At the r2SCAN+rVV10 level, Ba2N [R-3m] shows a heat capacity Cv at 50 K of 34.8 J/(mol K), a heat capacity Cv at 100 K of 54.9 J/(mol K), a heat capacity Cv at 200 K of 67.8 J/(mol K), a heat capacity Cv at 298 K of 71.4 J/(mol K), a heat capacity Cv at 600 K of 73.8 J/(mol K) and a heat capacity Cv at 1000 K of 74.4 J/(mol K).